First-principles data

Task: estimate the SevenNet-0 (machine-learned potential) result for NaKO in #216.
Answer: unit cell volume 226.1 Å³ and number of formula units Z 4

Q: What does r2SCAN+rVV10 give for Lu5Zn2N5 in #139?
A: The unit cell volume (Z = 2) is 321.4 Å³.